DFT results

Task: estimate the r2SCAN result for TiTe (P4/nmm).
Answer: net magnetic moment μ 0.00 μ_B/atom

Task: estimate the r2SCAN result for CoGaAlS4 (P4122).
Answer: net magnetic moment μ 0.00 μ_B/atom

Q: What does r2SCAN give for Nb₂V₃Ge (R3̄m)?
A: The net magnetic moment μ is 0.00 μ_B/atom.

Q: What does r2SCAN give for hexagonal Mn₃Ga?
A: The net magnetic moment μ is 0.96 μ_B/atom.
As measured, it has a saturation moment per atom of 0.015 μB (Ni3Sn type (D0_19), 0 K, from saturation magnetization).

Q: What does r2SCAN give for Ti₉SnO₂₀ (C2/m)?
A: The net magnetic moment μ is 0.00 μ_B/atom.

Task: estimate the PBEsol result for Co₅Ag₃ (Pmm2) (on the lattice of Co5Pd3).
Answer: net magnetic moment μ 1.01 μ_B/atom

Task: estimate the r2SCAN result for YbFe₂O₄ (R3̄m).
Answer: net magnetic moment μ 0.12 μ_B/atom

Q: What does r2SCAN give for Sr₂CeNb₂N₆ (I4/mmm)?
A: The net magnetic moment μ is 0.00 μ_B/atom.

Task: estimate the TM result for rutile MoO₂ (P4₂/mnm).
Answer: net magnetic moment μ 0.67 μ_B/atom

Task: estimate the PBEsol result for HfMnCoPt (Pmmm).
Answer: net magnetic moment μ 0.94 μ_B/atom

Task: estimate the r²SCAN+U result for Yb₂CoIrO₆ (C2/m).
Answer: net magnetic moment μ 0.00 μ_B/atom

Q: What does r2SCAN give for U₂NpZrN₄ (P2/m)?
A: The net magnetic moment μ is 0.00 μ_B/atom.

Q: What does r2SCAN give for HfCo₄Sn (F4̄3m)?
A: The net magnetic moment μ is 1.00 μ_B/atom.

Task: estimate the r2SCAN result for InCr₂Ti₃N₄ (P6₃/mmc).
Answer: net magnetic moment μ 0.00 μ_B/atom

Task: estimate the OFR2 result for MgSrCaFeO₆ (F4̄3m).
Answer: net magnetic moment μ 0.40 μ_B/atom

Task: estimate the r2SCAN result for Ba₃SrSc₂Ta₂O₁₂ (P2₁/m).
Answer: net magnetic moment μ 0.00 μ_B/atom